Computed values

Crystal  Space group  Case  experiment  Method  Result
In2OSr6  Fm-3m  -  -  HSE12s  density of electronic states g(E) within roughly 0.2 eV on either side of the Fermi level 1.046 states/eV per atom; stiffness matrix element C11 24.08 GPa; stiffness matrix element C12 29.24 GPa; stiffness matrix element C44 23.65 GPa
Bi2NiO6Pt  R3  -  -  r²SCAN+U and HSE06  stiffness coefficient c11 229 GPa; stiffness coefficient c12 146 GPa; stiffness coefficient c13 83.1 GPa; stiffness coefficient c33 137 GPa; stiffness coefficient c44 62.0 GPa; stiffness coefficient c14 -4.1 GPa
tin selenohypodiphosphate  P2_1/c  on the r2SCAN+rVV10 structure  band gap = 1.73 eV (single crystal)  evGW0  calculated E_g (direct) 2.19 eV
Bi3Pr5  P6_3/mcm  -  -  r²SCAN+rVV10  maximum ρλ over the transport axes 40.4 ×10⁻¹⁶ Ω m²